Formula & Symmetry & System & Theory & Result \\
\hline
orthorhombic BaMg2S3 & No. 71 & at a temperature of 300 K & DFT (r2SCAN) & 3rd-order/2nd-order force ratio in percent for thermal displacements with classical statistics 19; percent of heat-carrying phonon scattering due to four-phonon processes 10; wave-like tunneling share of κL in percent 7 \\
trigonal Sr5Ta4O15 & No. 165 & at a temperature of 600 K & DFT (r2SCAN) & 3rd-order/2nd-order force ratio in percent for thermal displacements with classical statistics 20; percent of heat-carrying phonon scattering due to four-phonon processes 16; wave-like tunneling share of κL in percent 46 \\
orthorhombic Sc2Te3 & No. 70 & at a temperature of 300 K & r2SCAN+rVV10 & 3rd-order/2nd-order force ratio in percent for thermal displacements with classical statistics 19; percent of heat-carrying phonon scattering due to four-phonon processes 5; wave-like tunneling share of κL in percent 6 \\
InS & R3m & at 600 K & r2SCAN+rVV10 & 3rd-order/2nd-order force ratio in percent for thermal displacements with classical statistics 27; percent of heat-carrying phonon scattering due to four-phonon processes 22; wave-like tunneling share of κL in percent 1 \\
SbSe2 & C2/m & at 300 K & r2SCAN+rVV10 & 3rd-order/2nd-order force ratio in percent for thermal displacements with classical statistics 18; percent of heat-carrying phonon scattering due to four-phonon processes 11; wave-like tunneling share of κL in percent 9 \\
trigonal Ba3Fe2WO9 & No. 164 & at a temperature of 600 K & r2SCAN+U & 3rd-order/2nd-order force ratio in percent for thermal displacements with classical statistics 22; percent of heat-carrying phonon scattering due to four-phonon processes 12; wave-like tunneling share of κL in percent 26 \\
HgAl2S4 & I-4 & at 300 K & DFT (r2SCAN) & 3rd-order/2nd-order force ratio in percent for thermal displacements with classical statistics 19; percent of heat-carrying phonon scattering due to four-phonon processes 16; wave-like tunneling share of κL in percent 4 \\
tetragonal La5InS8 & No. 82 & at a temperature of 600 K & DFT (r2SCAN) & 3rd-order/2nd-order force ratio in percent for thermal displacements with classical statistics 23; percent of heat-carrying phonon scattering due to four-phonon processes 16; wave-like tunneling share of κL in percent 44 \\
rhombohedral Ba2Ta15O32 & No. 148 & at a temperature of 600 K & DFT (r2SCAN) & 3rd-order/2nd-order force ratio in percent for thermal displacements with classical statistics 21; percent of heat-carrying phonon scattering due to four-phonon processes 11; wave-like tunneling share of κL in percent 40 \\
chalcopyrite CuAlSe2 & I-42d & at 300 K & DFT (r2SCAN) & 3rd-order/2nd-order force ratio in percent for thermal displacements with classical statistics 20; percent of heat-carrying phonon scattering due to four-phonon processes 15; wave-like tunneling share of κL in percent 2 \\
CaSc2O4 & Cmcm & at 300 K & DFT (r2SCAN) & 3rd-order/2nd-order force ratio in percent for thermal displacements with classical statistics 14; percent of heat-carrying phonon scattering due to four-phonon processes 9; wave-like tunneling share of κL in percent 5 \\
orthorhombic CaO2 & No. 33 & at a temperature of 300 K & DFT (r2SCAN) & 3rd-order/2nd-order force ratio in percent for thermal displacements with classical statistics 24; percent of heat-carrying phonon scattering due to four-phonon processes 8; wave-like tunneling share of κL in percent 5 \\
orthorhombic MgCrO4 & No. 63 & at a temperature of 600 K & DFT (r2SCAN) & 3rd-order/2nd-order force ratio in percent for thermal displacements with classical statistics 19; percent of heat-carrying phonon scattering due to four-phonon processes 16; wave-like tunneling share of κL in percent 11 \\
trigonal Mg2In2SeS4 & No. 164 & at a temperature of 600 K & r2SCAN+rVV10 & 3rd-order/2nd-order force ratio in percent for thermal displacements with classical statistics 29; percent of heat-carrying phonon scattering due to four-phonon processes 19; wave-like tunneling share of κL in percent 8 \\
LaGaOSe2 & Pca21 & at 300 K & DFT (r2SCAN) & 3rd-order/2nd-order force ratio in percent for thermal displacements with classical statistics 17; percent of heat-carrying phonon scattering due to four-phonon processes 6; wave-like tunneling share of κL in percent 4 \\
rhombohedral ordered Cs2K0.5Li0.5GaF6 & No. 166 & at a temperature of 300 K & DFT (r2SCAN) & 3rd-order/2nd-order force ratio in percent for thermal displacements with classical statistics 25; percent of heat-carrying phonon scattering due to four-phonon processes 18; wave-like tunneling share of κL in percent 30 \\
tetragonal CoGaAlO4 & No. 91 & at a temperature of 600 K & r2SCAN+U & 3rd-order/2nd-order force ratio in percent for thermal displacements with classical statistics 19; percent of heat-carrying phonon scattering due to four-phonon processes 5; wave-like tunneling share of κL in percent 10 \\
rhombohedral Mn2(SO4)3 & No. 148 & at a temperature of 300 K & r2SCAN+U & 3rd-order/2nd-order force ratio in percent for thermal displacements with classical statistics 14 \\
tetragonal AgGa5Se8 & No. 111 & at a temperature of 300 K & r2SCAN+rVV10 & 3rd-order/2nd-order force ratio in percent for thermal displacements with classical statistics 19; percent of heat-carrying phonon scattering due to four-phonon processes 15; wave-like tunneling share of κL in percent 5 \\
trigonal LaGeSbO6 & No. 149 & at a temperature of 300 K & DFT (r2SCAN) & 3rd-order/2nd-order force ratio in percent for thermal displacements with classical statistics 13; percent of heat-carrying phonon scattering due to four-phonon processes 4; wave-like tunneling share of κL in percent 2 \\
NdCrOSe2 & C2/m & at 600 K & DFT (r2SCAN) & 3rd-order/2nd-order force ratio in percent for thermal displacements with classical statistics 22; percent of heat-carrying phonon scattering due to four-phonon processes 12; wave-like tunneling share of κL in percent 6 \\
rhombohedral SrCa8As6 & No. 148 & at a temperature of 300 K & r2SCAN+rVV10 & 3rd-order/2nd-order force ratio in percent for thermal displacements with classical statistics 18; percent of heat-carrying phonon scattering due to four-phonon processes 6; wave-like tunneling share of κL in percent 14 \\
monoclinic Ba2Zr3S8 & No. 12 & at a temperature of 600 K & r2SCAN+rVV10 & 3rd-order/2nd-order force ratio in percent for thermal displacements with classical statistics 27; percent of heat-carrying phonon scattering due to four-phonon processes 11; wave-like tunneling share of κL in percent 21 \\
trigonal CdAlIO6 & No. 163 & at a temperature of 300 K & DFT (r2SCAN) & 3rd-order/2nd-order force ratio in percent for thermal displacements with classical statistics 12; percent of heat-carrying phonon scattering due to four-phonon processes 6; wave-like tunneling share of κL in percent 3 \\
trigonal SrPtWO6 & No. 149 & at a temperature of 600 K & DFT (r2SCAN) & 3rd-order/2nd-order force ratio in percent for thermal displacements with classical statistics 22; percent of heat-carrying phonon scattering due to four-phonon processes 10; wave-like tunneling share of κL in percent 13 \\
Ba2ZnSi2O7 & C2/c & at 300 K & DFT (r2SCAN) & 3rd-order/2nd-order force ratio in percent for thermal displacements with classical statistics 15; percent of heat-carrying phonon scattering due to four-phonon processes 7; wave-like tunneling share of κL in percent 10 \\
orthorhombic In2VO5 & No. 33 & at a temperature of 300 K & r2SCAN+U & 3rd-order/2nd-order force ratio in percent for thermal displacements with classical statistics 16; percent of heat-carrying phonon scattering due to four-phonon processes 4; wave-like tunneling share of κL in percent 13 \\
CsPt2Se3 & R-3m & at 300 K & r2SCAN+rVV10 & 3rd-order/2nd-order force ratio in percent for thermal displacements with classical statistics 17; percent of heat-carrying phonon scattering due to four-phonon processes 11; wave-like tunneling share of κL in percent 4 \\
La6WO12 & R-3 & at 600 K & DFT (r2SCAN) & 3rd-order/2nd-order force ratio in percent for thermal displacements with classical statistics 21; percent of heat-carrying phonon scattering due to four-phonon processes 10; wave-like tunneling share of κL in percent 30 \\
monoclinic NdS2 & No. 14 & at a temperature of 300 K & DFT (r2SCAN) & 3rd-order/2nd-order force ratio in percent for thermal displacements with classical statistics 16; percent of heat-carrying phonon scattering due to four-phonon processes 5; wave-like tunneling share of κL in percent 5 \\
orthorhombic Ba3BAsS7 & No. 62 & at a temperature of 300 K & r2SCAN+rVV10 & 3rd-order/2nd-order force ratio in percent for thermal displacements with classical statistics 18; percent of heat-carrying phonon scattering due to four-phonon processes 18; wave-like tunneling share of κL in percent 38 \\
orthorhombic NiGa2O4 & No. 74 & at a temperature of 300 K & r2SCAN+U & 3rd-order/2nd-order force ratio in percent for thermal displacements with classical statistics 16; percent of heat-carrying phonon scattering due to four-phonon processes 3; wave-like tunneling share of κL in percent 1 \\